Computed values

Within GW (G₀W₀@r2SCAN), Sr2CoMoO6 (C2/m) is found to have a calculated E_g (direct) of 1.44 eV, a calculated band-gap energy (incl. SOC) of 1.23 eV, a QP renormalization factor Z_VBM of 0.60 and a Z(CBM) of 0.67.
Rb2PaI5Br (I4mm) was studied in r2SCAN+rVV10, where its nearest-neighbour Pa–Br distance equals 2.77 Å, its nearest-neighbour Pa–I distance equals 3.00 Å and its nearest-neighbour Rb–I distance equals 4.07 Å.
Within r2SCAN meta-GGA, L12 TiZn3 is found to have a largest site-resolved magnetic moment of 0.70 μB, a saturation magnetisation μ_0M_s of 0.00 T, a magnitude of the spin polarisation of the Fermi-level density of states of 0.00 % and a ferromagnetic stabilization energy relative to the lowest competing magnetic order of -25.7 meV per magnetic atom.
ScAuAl (P-62m) was studied in r2SCAN meta-GGA, where its partial DOS of Sc 3d states at E_F per eV and Sc atom equals 0.60, its partial DOS of Au 5d states at E_F per eV and Au atom equals 0.062 and its partial DOS of Al 3p states at E_F per eV and Al atom equals 0.33.
ErMo6S8 (R-3) was studied in r2SCAN meta-GGA, where its B_0 equals 98 GPa.
Within HSE06 hybrid DFT, ScPb2TaO6 (I4/m) (at 6 GPa) is found to have a calculated band gap E_g of 3.36 eV.
Within r2SCAN+U shifted to the HSE06 gap, KMgNiAtO6 (P312) is found to have a calculated absorption onset relative to the band gap of 0.39 eV, a lowest photon energy with direct absorption coefficient α_dir ≥ 10 μm⁻¹ of 2.97 eV, a direct optical absorption coefficient α at λ = 589 nm of 0.00 per μm and an ideal solar cell efficiency for a 0.5 μm thick absorber with direct absorption only of 6.1 %.
tellurium(IV) oxide (P-1) was studied in r2SCAN and r2SCAN+rVV10, where its maximum polar-mode LO frequency ω_LO equals 756 1/cm.
xenon(IV) fluoride (I4/m) was studied in HSE06+BSE, where its binding energy E_b of the lowest-energy direct exciton equals 3.474 eV and its lowest bright exciton energy equals 3.583 eV.
NaLiCa2AsP (Pm) (2 + 2 superlattice) was studied in DFT (PBEsol), where its orientationally averaged electronic relative permittivity ε_r,∞ equals 6.411 and its polarization-averaged long-wavelength refractive index equals 2.532.
Ce4PaO10 (I4/mmm) was studied in r2SCAN meta-GGA, where its Fermi-level density of states g(E_F) in the presence of SOC equals 0.80 per eV per atom.
Within HSE06 hybrid DFT, Zn4MnTe5 (I-4) is found to have a calculated E_g (direct) of 2.54 eV and a calculated band-gap energy (incl. SOC) of 2.31 eV.